Task: estimate the DFT-PBEsol result for Y2HfIn3 (P4/mmm).
Answer: volume of the conventional unit cell (Z = 1) 141.4 Å³

Task: estimate the DFT-PBE result for tetragonal ScInN2 (P4/mmm).
Answer: volume of the conventional unit cell 49.10 Å³ and number of formula units Z 1

Task: estimate the DFT-r2SCAN result for Mn3Co (Immm).
Answer: volume of the conventional unit cell (Z = 2) 103.4 Å³

Q: What does DFT-PBEsol give for Mg3Cu4Ga (I4/mmm)?
A: The volume of the conventional unit cell is 229.3 Å³ and the number of atoms in the cell is 16.

Q: What does optB88-vdW give for LaPtSb (F-43m)?
A: The volume of the conventional unit cell is 330.4 Å³ and the number of atoms in the cell is 12.

Task: estimate the PBE+D3(BJ) result for CeLaTeI2 (R3m).
Answer: volume of the conventional unit cell (hexagonal axes, Z = 3) 546.6 Å³

Q: What does optB86b-vdW give for Ag (Fm-3m)?
A: The volume of the conventional unit cell (4 atoms) is 68.37 Å³.

Q: What does DFT-PBE give for orthorhombic NbAl2 (Fddd)?
A: The volume of the conventional unit cell is 405.2 Å³, the number of formula units Z is 8 and the volume per atom is 16.88 Å³.